DFT results

compound, space group, case, functional, remark, result
AlF3, P4/nmm, "interstitial Al, in the growth that favours it most", r2SCAN with HSE06 band edges, -, energy of formation for net charge +3 with the electron chemical potential at the VBM -13.05 eV; energy of formation for net charge +2 with the electron chemical potential at the VBM -7.85 eV; energy of formation for net charge +1 with the electron chemical potential at the VBM -2.43 eV; energy of formation for net charge 0 with the electron chemical potential at the VBM 5.56 eV; energy of formation for net charge -1 with the electron chemical potential at the VBM 14.04 eV
ilmenite O3SnTi, -, "oxygen-site fluorine (F_O), in the growth that favours it most", r2SCAN+rVV10 with HSE06 band edges, further charges may be stable, energy of formation for net charge +1 with the electron chemical potential at the VBM -0.48 eV; energy of formation for net charge 0 with the electron chemical potential at the VBM 0.76 eV